First-principles data

Task: estimate the DFT-PBEsol result for Co2HfSi2 (space group I4/mmm).
Answer: unit cell volume 129.6 Å³, number of formula units Z 2 and volume per atom 12.96 Å³

Task: estimate the DFT-r2SCAN result for O2Ti (space group P42/nnm).
Answer: unit cell volume (Z = 8) 398.4 Å³